DFT results

When CdIn4As4Se (Cm, no. 8) (carriers: holes) is calculated with HSE06 with spin-orbit coupling where it matters, averaged at 300 K, over all directions, the HSE06 mean hole effective mass mh* is 0.54 m_0.
We ran HSE06 with spin-orbit coupling where it matters, averaged at 300 K, over all directions on ordered In0.5Al0.5P (Pmn21, no. 31) and found that its HSE06 mean hole effective mass mh* is 0.45 m_0.
We ran HSE06 with spin-orbit coupling where it matters, averaged at 300 K, over all directions on Sr2CaCd2Sb2F4 (I4/mmm) and found that its HSE06 mean hole effective mass mh* is 0.35 m_0.